Calculated properties

Formula, Space group, Case, Theory, Remark, Result
Ag2TeO4, Pbam, -, r²SCAN, -, energy above hull (E_hull) 44 meV per atom; cohesive energy 3.40 eV/atom; total DOS at the Fermi energy 0.03 per eV per atom; bare linear specific-heat coefficient γb 0.56 mJ/(mol K²); ρ 7.17 g/cm^3; heat of formation with spin-orbit effects included -0.623 eV/atom
Pt5CdGe, P4/mmm, -, r²SCAN, -, energy above hull (E_hull) 8 meV per atom; cohesive energy 5.09 eV/atom; total DOS at the Fermi energy 0.62 per eV per atom; bare linear specific-heat coefficient γb 10.15 mJ/(mol K²); ρ 16.86 g/cm^3; heat of formation with spin-orbit effects included -0.288 eV/atom
PbC4NH5S2, P-1, -, r²SCAN+rVV10, -, phonon entropy Sph(50 K) 29 J/(mol K); phonon entropy Sph(100 K) 68 J/(mol K); phonon entropy Sph(200 K) 134 J/(mol K); phonon entropy Sph(298 K) 188 J/(mol K); phonon entropy Sph(600 K) 317 J/(mol K); phonon entropy Sph(1000 K) 439 J/(mol K)
MgCuAgZn, F-43m, -, r²SCAN, -, energy above hull (E_hull) 84 meV per atom; cohesive energy 2.57 eV/atom; total DOS at the Fermi energy 0.26 per eV per atom; bare linear specific-heat coefficient γb 2.44 mJ/(mol K²); ρ 7.17 g/cm^3
La2AuAl7, P4mm, -, r²SCAN, -, energy above hull (E_hull) 0.0 meV per atom; cohesive energy 4.20 eV/atom; total DOS at the Fermi energy 0.24 per eV per atom; bare linear specific-heat coefficient γb 5.7 mJ/(mol K²); ρ 5.24 g/cm^3; heat of formation with spin-orbit effects included -0.569 eV/atom
BaCu3O4, Cmmm, -1.5% uniaxial strain parallel to [100], PBEsol+DMFT, -, electronic specific-heat coefficient γ 22.152 mJ/(mol K²)
CaIn2Ge, P4/mmm, -, r²SCAN, -, energy above hull (E_hull) 118 meV per atom; cohesive energy 3.03 eV/atom; total DOS at the Fermi energy 0.42 per eV per atom; bare linear specific-heat coefficient γb 3.92 mJ/(mol K²); ρ 5.96 g/cm^3
NbW3S4Se4, Imm2, -, PBEsol+DMFT, -, electronic specific-heat coefficient γ 9.02 mJ/(mol K²)
Ta3NbIr8, P1, -, PBEsol+DMFT, -, electronic specific-heat coefficient γ 20.15 mJ/(mol K²)
HfTiN, I41md, -, "r²SCAN, quasi-harmonic to first order, at constant pressure, with the electrons' part, if any", -, "CP (r²SCAN, T = 300 K) 62.4 J/(mol K)"
La5RhIn2, Pbam, -, r²SCAN, -, energy above hull (E_hull) 9 meV per atom; cohesive energy 4.32 eV/atom; total DOS at the Fermi energy 0.94 per eV per atom; bare linear specific-heat coefficient γb 17.68 mJ/(mol K²); ρ 6.61 g/cm^3
Sr6As2PTe, P21/c, -, r²SCAN+rVV10, -, energy above hull (E_hull) 132 meV per atom; cohesive energy 3.67 eV/atom; total DOS at the Fermi energy 0.14 per eV per atom; bare linear specific-heat coefficient γb 3.3 mJ/(mol K²); ρ 3.88 g/cm^3; heat of formation with spin-orbit effects included -1.289 eV/atom
Mg3RhAg2, P4/mmm, -, PBEsol+DMFT, -, electronic specific-heat coefficient γ 4.176 mJ/(mol K²)
Y3Pd4Sn4, Immm, -, r²SCAN, -, energy above hull (E_hull) 81 meV per atom; cohesive energy 4.62 eV/atom; total DOS at the Fermi energy 0.43 per eV per atom; bare linear specific-heat coefficient γb 11.2 mJ/(mol K²); ρ 8.07 g/cm^3; heat of formation with spin-orbit effects included -0.817 eV/atom
Ti3MoCuNi, I4/mmm, under biaxial strain of -1% in the (110) plane, PBEsol+DMFT, -, electronic specific-heat coefficient γ 21.042 mJ/(mol K²)
Ni0.5W0.24Ta0.14B0.12 glass, -, -, r²SCAN, a learned potential made the glass, vibrational entropy S_vib at 300 K 3.72 k_B per atom; zero-point energy per atom 39.2 meV per atom
YbLuRh4, F-43m, -, r²SCAN, -, energy above hull (E_hull) 2 meV per atom; cohesive energy 5.40 eV/atom; total DOS at the Fermi energy 1.40 per eV per atom; bare linear specific-heat coefficient γb 19.86 mJ/(mol K²); ρ 12.27 g/cm^3; heat of formation with spin-orbit effects included -0.732 eV/atom
CsTaNiS3, P21/m, -, r²SCAN, -, energy above hull (E_hull) 15 meV per atom; cohesive energy 4.86 eV/atom; total DOS at the Fermi energy 0.08 per eV per atom; bare linear specific-heat coefficient γb 1.14 mJ/(mol K²); ρ 5.73 g/cm^3; heat of formation with spin-orbit effects included -1.169 eV/atom
FeRh2S4, Fd-3m, -, PBEsol+DMFT, -, electronic specific-heat coefficient γ 12.663 mJ/(mol K²)
Y4Bi2AsP, P2/m, -, r²SCAN+rVV10, -, energy above hull (E_hull) 41 meV per atom; cohesive energy 5.09 eV/atom; total DOS at the Fermi energy 0.14 per eV per atom; bare linear specific-heat coefficient γb 2.72 mJ/(mol K²); ρ 6.74 g/cm^3; heat of formation with spin-orbit effects included -1.454 eV/atom
Bi4Ir2O11, P-1, -, r²SCAN, -, constant-volume heat capacity at 50 K 82 J/(mol K); constant-volume heat capacity at 100 K 165 J/(mol K); constant-volume heat capacity at 200 K 282 J/(mol K); constant-volume heat capacity at 298 K 342 J/(mol K); constant-volume heat capacity at 600 K 400 J/(mol K); constant-volume heat capacity at 1000 K 415 J/(mol K)
La4PdTe3, Cmmm, -, r²SCAN+rVV10, -, energy above hull (E_hull) 50 meV per atom; cohesive energy 5.15 eV/atom; total DOS at the Fermi energy 0.64 per eV per atom; bare linear specific-heat coefficient γb 12.16 mJ/(mol K²); ρ 6.67 g/cm^3; heat of formation with spin-orbit effects included -1.532 eV/atom
Mg3In2Ga2, P-1, -, r²SCAN, -, energy above hull (E_hull) 94 meV per atom; cohesive energy 2.29 eV/atom; total DOS at the Fermi energy 0.35 per eV per atom; bare linear specific-heat coefficient γb 5.81 mJ/(mol K²); ρ 4.84 g/cm^3
AlVO4, P-1, -, r²SCAN, -, constant-volume heat capacity at 50 K 9.0 J/(mol K); constant-volume heat capacity at 100 K 33.6 J/(mol K); constant-volume heat capacity at 200 K 76.2 J/(mol K); constant-volume heat capacity at 298 K 101.4 J/(mol K); constant-volume heat capacity at 600 K 132.6 J/(mol K); constant-volume heat capacity at 1000 K 142.8 J/(mol K)
amorphous Sn0.6Zn0.33Al0.07O1.635, -, -, r²SCAN+rVV10, a learned potential made the glass, vibrational entropy S_vib at 300 K 2.42 k_B per atom; zero-point energy per atom 67.4 meV per atom
Ba2Pt6GaAl, R-3m, -, r²SCAN, -, energy above hull (E_hull) 76 meV per atom; cohesive energy 5.29 eV/atom; total DOS at the Fermi energy 0.18 per eV per atom; bare linear specific-heat coefficient γb 4.2 mJ/(mol K²); ρ 11.71 g/cm^3; heat of formation with spin-orbit effects included -0.788 eV/atom
Sc3Rh3Ge2Si, P-62m, -, r²SCAN, -, energy above hull (E_hull) 0.0 meV per atom; cohesive energy 5.66 eV/atom; total DOS at the Fermi energy 0.33 per eV per atom; bare linear specific-heat coefficient γb 7.02 mJ/(mol K²); ρ 7.08 g/cm^3
InAl2P3, Imm2, -, PET-OMAD-S (machine-learned potential), -, lowest optical phonon frequency at Γ (imaginary shown as negative) 82.69 cm^-1; mean linear expansion coefficient α at 300 K 3.517 ×10⁻⁶ K⁻¹; overall Grueneisen parameter (T = 300 K) 0.499; isobaric heat capacity at 300 K 128.58 J/(mol K); entropy at 298.15 K 152.58 J/(mol K)
Cu3V4Te8, R3m, -, r²SCAN, -, energy above hull (E_hull) 49 meV per atom; cohesive energy 3.63 eV/atom; total DOS at the Fermi energy 0.60 per eV per atom; bare linear specific-heat coefficient γb 21.3 mJ/(mol K²); ρ 6.40 g/cm^3; heat of formation with spin-orbit effects included -0.387 eV/atom
amorphous Sn0.57Zn0.43O1.57, -, -, r²SCAN+rVV10, a learned potential made the glass, vibrational entropy S_vib at 300 K 2.51 k_B per atom; zero-point energy per atom 64.9 meV per atom
Y2FeIn8, P4/mmm, -, r²SCAN, -, energy above hull (E_hull) 22 meV per atom; cohesive energy 3.28 eV/atom; total DOS at the Fermi energy 0.35 per eV per atom; bare linear specific-heat coefficient γb 9.0 mJ/(mol K²); ρ 7.42 g/cm^3
Sr2Pt3AuSn4, P-4m2, -, r²SCAN, -, energy above hull (E_hull) 13 meV per atom; cohesive energy 4.50 eV/atom; total DOS at the Fermi energy 0.40 per eV per atom; bare linear specific-heat coefficient γb 9.4 mJ/(mol K²); ρ 10.08 g/cm^3; heat of formation with spin-orbit effects included -0.772 eV/atom